Compound; Theory; Curie temperature (Tc) without the contribution of 4f moments [K]; Mean-field ordering temperature excluding 4f moments [K]; Curie-Weiss temperature ΘCW (4f moments not included) [K]; Magnon bandwidth [meV]
orthorhombic NdNiO3; DFT-r2SCAN; 420; 700; 700; 927